Simulation summary

r²SCAN+rVV10 run on Cs2Ho2PuSe6 [C2/m] finished: mean Bader effective charge QB of Cs = 0.80 e, mean Bader effective charge QB of Ho = 1.89 e, mean Bader effective charge QB of Pu = 1.85 e, mean Bader effective charge QB of Se = -1.21 e
r2SCAN meta-GGA run on MgTiPd6 [P4/mmm] finished: mean Bader effective charge QB of Mg = 1.61 e, mean Bader effective charge QB of Ti = 1.60 e, mean Bader effective charge QB of Pd = -0.53 e